Cu₂Pt₂Ba (space group I4/mmm)
functional: DFT-PBEsol
remark: without LO-TO splitting
highest-frequency Γ mode without LO–TO splitting: 175 cm-1

ordered MgSe₀.₈S₀.₂ (space group Immm), conduction electrons
functional: r²SCAN + spin-orbit coupling
maximum PF/τ at 300 K: 7.3 ×10¹⁰ W/(m K² s)
maximum PF/τ at 600 K: 19 ×10¹⁰ W/(m K² s)
maximum PF/τ at 900 K: 33 ×10¹⁰ W/(m K² s)

AlNbZr₂ (space group Cmcm)
functional: DFT-r2SCAN
ρ_calc: 6.34 g/cm3
formation energy ΔE_cp relative to the most competing phases: 50 meV per atom
atomization energy per atom: 5.60 eV per atom
density of states at the Fermi level: 0.74 per eV per atom

scheelite-type scandium orthovanadate, Fe replacing Sc
functional: r²SCAN with HSE06 band edges
remark: further charges may be stable
ZPL position for hole capture by a center of charge -1: 2.74 eV
reorganisation energy λ for hole capture by a centre of charge -1: 0.46 eV
average phonon energy ⟨ħω⟩ for hole trapping at a defect of charge -1: 85 meV
lower limit on the Huang–Rhys factor for hole capture by a center of charge -1: 5.5
classical activation energy for non-radiative capture of a hole by the defect with charge -1: 2.80 eV
emission peak energy for radiative hole capture in charge state -1: 2.28 eV

(100)-oriented AuTaHf surface (space group P4/nmm), slab thickness = 6.9 Å
functional: optB88-vdW
mean density of states in a window of roughly ±0.2 eV centred on E_F: 1.108 states/eV per atom

SnSr₆O₈ (space group Fm3̄m)
functional: DFT-r2SCAN
maximum phonon frequency: 509 cm-1
highest Γ-point LO phonon wavenumber: 509 cm-1
average phonon frequency: 255 cm-1
Debye temperature from the mean lattice vibrational frequency: 489 K
width of the largest phonon bandgap: 0 cm-1
energy of zero-point lattice vibrations: 47.4 meV per atom

SiSeS (space group P2₁/c)
functional: r²SCAN+D4
exfoliation energy normalised by in-plane area: 11.6 meV/Å^2
non-dispersion part of the exfoliation energy: 2.59 meV/Å^2

amorphous As₇Sb₇Te₈₆ (at.%)
functional: r²SCAN with HSE06's shift
remark: a learned potential made the glass
RI at 1550 nm: 4.953

AlPtLaN (space group P4/nmm)
functional: DFT-r2SCAN
ratio of absorption cross-section to particle volume for a small sphere suspended in water at wavelengths of 400 to 700 nm: 17 μm²/μm³
ratio of absorption cross-section to particle volume for a small sphere suspended in water at wavelengths of 700 to 1350 nm: 15 μm²/μm³

ZnNi₂La₂ (space group Immm)
functional: DFT-r2SCAN
phonon free energy F_ph(50 K): 18 meV per atom
phonon free energy F_ph(100 K): 11 meV per atom
phonon free energy F_ph(200 K): -18 meV per atom
phonon free energy F_ph(298 K): -59 meV per atom
phonon free energy F_ph(600 K): -229 meV per atom
phonon free energy F_ph(1000 K): -514 meV per atom

TlP₂ (space group P2₁/c)
functional: r²SCAN+rVV10 shifted to the HSE06 gap
n at 589 nm along the indicatrix axis 22° from the crystallographic c axis: 4.26
refractive index along the b axis at 589 nm: 4.36
refractive index for 589 nm light polarised at an angle of 41° to the a-axis: 4.82

Ga₃Ir₂Ca₂ (space group C2/m)
functional: DFT-r2SCAN
(ρλ)_max (worst transport axis): 35.0 ×10⁻¹⁶ Ω m²

Ga₂FeZr₃Hf₃ (space group P6̄2m)
functional: DFT-r2SCAN
free-carrier plasma frequency: 3.06 eV
rms electron group velocity at E_F: 2.50 ×10⁵ m/s
electrical resistivity times electron MFP: 16.0 ×10⁻¹⁶ Ω m²
smallest intraband plasma frequency: 1.69 eV
plasma frequency along the direction where it is highest: 4.73 eV
ρλ product along the best axis: 7.92 ×10⁻¹⁶ Ω m²

BiGa2AlSe6 (space group C2/c)
functional: r²SCAN+rVV10
energy above the convex hull: 65 meV per atom
atomization energy per atom: 3.50 eV per atom
ρ_calc: 4.95 g/cm3
formation energy with SOC: -0.612 eV per atom

PtHf₃S₂Se₆ (space group P2/m), -0.5% uniaxial strain parallel to [010]
functional: HSE06+D3
longest Pt–neighbour distance in the first coordination sphere: 2.555 angstrom
average lateral strain: 0.090 %

AgYBaS₃ (space group Cmcm)
functional: DFT-r2SCAN
energy above the convex hull: 0.0 meV per atom
atomization energy per atom: 4.89 eV per atom
ρ_calc: 4.87 g/cm3

NiSrAsH (space group P4/nmm)
functional: DFT-r2SCAN
V_zz at the H nucleus: -0.02 ×10²¹ V/m²

LiCa7Ge3H3 (space group Pnma), N on Ge's site, site 4c at 0.39 0.25 0.42
functional: r²SCAN with HSE06 band edges
ZPL position for hole capture by a center of charge 0: 1.03 eV
reorganisation energy λ for hole capture by a centre of charge 0: 0.13 eV
emission peak energy for radiative hole capture in charge state 0: 0.90 eV
emission linewidth at 300 K for hole capture by the 0 charge state: 0.20 eV

Hf₂Cu₂In₂Se₅S (space group Pm)
functional: DFT-r2SCAN
mean atomic volume: 24.0 A^3/atom

BiSr₂I (space group R3̄m)
functional: r²SCAN+rVV10
energy above the convex hull: 14 meV per atom
atomization energy per atom: 3.44 eV per atom
ρ_calc: 5.27 g/cm3
formation energy with SOC: -1.450 eV per atom

Gd₃Si₂S₈Br (space group C2/c)
functional: DFT-r2SCAN
VB1–VB2 splitting in the spin channel of the VBM: 0.00 eV

In₃YS₆ (space group P2₁/m), native S interstitial, under the most favorable growth conditions for the defect
functional: r²SCAN with HSE06 band edges
ΔH_f (E_F = E_VBM + E_g/2): 1.44 eV

MgPt5Ge (space group P4/mmm)
functional: DFT-r2SCAN
abs(C_Q) for Ge: 6.13 MHz
highest Ge NQR frequency: 1.02 MHz

cubic barium zirconium oxide (space group Pm3̄m)
functional: r²SCAN+rVV10, averaged at 300 K
mean hole effective mass m_h*: 2.00 m₀